Simulation summary

r2SCAN meta-GGA gives BaPdAg2 [Cmcm] an energy above hull (E_hull) of 57 meV per atom, an E_coh of 3.28 eV atom⁻¹, a DOS at EF of 0.33 per eV per atom, an unrenormalized Sommerfeld coefficient γ0 of 3.12 mJ/(mol K²) and a ρ of 7.67 g/cm3. r2SCAN meta-GGA predicts that Pt3Au5 [P2/m] has an energy above hull (E_hull) of 38 meV per atom, an E_coh of 4.23 eV atom⁻¹, a DOS at EF of 0.39 per eV per atom, an unrenormalized Sommerfeld coefficient γ0 of 7.36 mJ/(mol K²), a ρ of 19.43 g/cm3 and a DFT+SOC formation energy of 0.036 eV atom⁻¹. r2SCAN meta-GGA gives Ca2MgCu3Sn4 [P-4m2] an energy above hull (E_hull) of 50 meV per atom, an E_coh of 3.39 eV atom⁻¹, a DOS at EF of 0.38 per eV per atom, an unrenormalized Sommerfeld coefficient γ0 of 9.0 mJ/(mol K²), a ρ of 5.80 g/cm3 and a DFT+SOC formation energy of -0.334 eV atom⁻¹. r2SCAN meta-GGA predicts that Ba6AuGa2N [P21/c] has an energy above hull (E_hull) of 74 meV per atom, an E_coh of 3.09 eV atom⁻¹, a DOS at EF of 0.40 per eV per atom, an unrenormalized Sommerfeld coefficient γ0 of 9.4 mJ/(mol K²), a ρ of 5.11 g/cm3 and a DFT+SOC formation energy of -0.472 eV atom⁻¹.